Simulation summary

- FeZn5 (R32, no. 155): r2SCAN+rVV10 (remark: not the ground state) net magnetic moment per formula unit 2.65 μB
- PdNiF6 (R-3, no. 148): DFT-PBEsol net magnetic moment per formula unit 2.0 μB
- wolframite-type MnMoO4: DFT-r2SCAN net magnetic moment per formula unit 0.00 μB
- CoPtCu4 (P-3m1, no. 164): WC (remark: another spin order may be lower) net magnetic moment per formula unit 1.51 μB
- MnGa (Pm-3m): DFT-PBEsol (remark: another spin order may be lower) net magnetic moment per formula unit 1.80 μB
- Cu3Sn (Pnma, no. 62): DFT-r2SCAN net magnetic moment per formula unit 0.00 μB
- Li3Cu3Nb2S8 (I213): DFT-r2SCAN net magnetic moment per formula unit 0.00 μB
- ZnAl4 (R-3m): DFT-r2SCAN net magnetic moment per formula unit 0.00 μB
- UNi4In (F-43m, no. 216): DFT-HSE06 (remark: other calculations of this phase find no net moment) net magnetic moment per formula unit 3.53 μB
- ThV2O6 (Cmmm, no. 65): r2SCAN+U net magnetic moment per formula unit 2.00 μB
- Sr3LaRuZnO8 (Amm2): DFT-PBEsol (remark: other calculations of this phase find no net moment) net magnetic moment per formula unit 3.00 μB
- CaNi2Sn2O7 (I4/mmm): PBEsol+U (remark: not the ground state) net magnetic moment per formula unit 4.00 μB
- RuF2I2 (Cmmm, no. 65): DFT (LDA) (remark: not the ground state) net magnetic moment per formula unit 0.51 μB
- ZnMn3O7·3H2O (R-3): r2SCAN+U+rVV10 (remark: the magnetic order is undecided) net magnetic moment per formula unit 9.0 μB
- BaPbBr4 (Pmc21): r2SCAN+rVV10 net magnetic moment per formula unit 0.00 μB
- BaMn15S16 (Cm, no. 8): DFT-r2SCAN net magnetic moment per formula unit 5.00 μB
- Mn3Pt (Pm-3m): mBEEF net magnetic moment per formula unit 8.58 μB
- Fr2HgO2 (I4/mmm, no. 139): r2SCAN+rVV10 net magnetic moment per formula unit 0.00 μB
- TaOIBr (C2/m, no. 12): r2SCAN+rVV10 net magnetic moment per formula unit 0.00 μB
- NaGd(CN2)2 (R-3m, no. 166): DFT-r2SCAN net magnetic moment per formula unit 0.00 μB
- antiperovskite Mn3ZnN (Pm-3m): DFT-HSE06 (remark: other calculations of this phase find no net moment) net magnetic moment per formula unit 11.18 μB
- CaPt2SnO6 (P2/m, no. 10): DFT-HSE06 net magnetic moment per formula unit 0.00 μB
- Er2Fe3Ga (R-3m, no. 166): DFT-r2SCAN (remark: 4f moments left out) net magnetic moment per formula unit 0.00 μB
- La4BiO4I (Pmmn): r2SCAN+rVV10 net magnetic moment per formula unit 0.00 μB
- Hf4Zr2TiN8 (I4/mmm, no. 139): DFT-r2SCAN net magnetic moment per formula unit 0.00 μB
- Mo2RuH2 (P3m1, no. 156): DFT-r2SCAN net magnetic moment per formula unit 0.00 μB
- Cs2LaS2 (R-3m, no. 166): r2SCAN+rVV10 net magnetic moment per formula unit 0.00 μB
- PtIrF8 (P2_1, no. 4): DFT-PBE net magnetic moment per formula unit 0.00 μB
- MgIr2Al (Pmma): DFT-r2SCAN net magnetic moment per formula unit 0.00 μB
- Mg2Mn3O8 (P6_3mc, no. 186): DFT-r2SCAN net magnetic moment per formula unit 9.00 μB
- Cs3CoF6 (Fm-3m): DFT-r2SCAN net magnetic moment per formula unit 0.00 μB
- Cu9Ta10F60 (P-1): r2SCAN+U (remark: the magnetic order is undecided) net magnetic moment per formula unit 1.00 μB